Task: estimate the PET-OMat-S (machine-learned potential) result for Ga2AlAs3 (space group Imm2).
Answer: cell volume V 284.7 Å³ and number of formula units Z 2

Task: estimate the MACE-MPA-0 (machine-learned potential) result for CaBi2O6 (space group P-31m).
Answer: cell volume V (Z = 1) 138.6 Å³ and volume per atom 15.40 Å³